Computed values

When BaLaFeTiO6 in F-43m is calculated with r2SCAN+U, the average partial charge on barium by Bader partitioning is 1.56 e, the average partial charge on lanthanum by Bader partitioning is 2.19 e, the average partial charge on iron by Bader partitioning is 1.93 e, the average partial charge on titanium by Bader partitioning is 2.36 e and the average partial charge on oxygen by Bader partitioning is -1.34 e.
We ran r2SCAN meta-GGA on BiGaGe10O24 in Cmm2 and found that its modulus of rigidity is 131 GPa and its tensile modulus is 331 GPa.
When Rh2IrTe6 in C2/m is calculated with r2SCAN meta-GGA, the D(E_F) with spin-orbit interaction is 0.17 per eV per atom.
We ran r2SCAN meta-GGA on EuSi2O2N2 in P1 and found that its 5d orbital population per Eu atom (occupied states) is 0.8, its barycentre of the filled part of the Eu 5d band referenced to the valence band edge E_v is -6.39 eV, its 4f orbital population per Eu atom (occupied states) is 6.9, its barycentre of the filled part of the Eu 4f band referenced to the valence band edge E_v is -0.13 eV, its 3p orbital population per Si atom (occupied states) is 1.0 and its barycentre of the filled part of the Si 3p band referenced to the valence band edge E_v is -8.28 eV.
We ran vdW-DF2 on V2AlC MAX phase in P63/mmc and found that its aggregate shear modulus is 115 GPa, its polycrystalline Young's modulus E is 276 GPa, its polycrystalline Poisson's ratio ν is 0.201, its elastic constant C11 is 289 GPa, its elastic constant C12 is 64.0 GPa and its elastic constant C13 is 97.4 GPa. Experiment gives it a shear modulus of 116 GPa, a Young's modulus of 235 GPa and a Poisson's ratio of 0.2 (211 MAX phase).
We ran r2SCAN meta-GGA on ZnO in P63/m and found that its formation energy from the elements is -1.53 eV/atom. As measured, ZnO (zincite, P63mc) has a formation enthalpy of -348.28 kJ/mol (298 K).
When MnPt2Te6 in C2/m is calculated with r2SCAN+rVV10, the D(E_F) with spin-orbit interaction is 0.34 per eV per atom.
We ran r2SCAN meta-GGA on Eu2Ag7Zn2In8 in C2/m and found that its magnetic moment per atom is 0.00 Bohr magnetons per atom.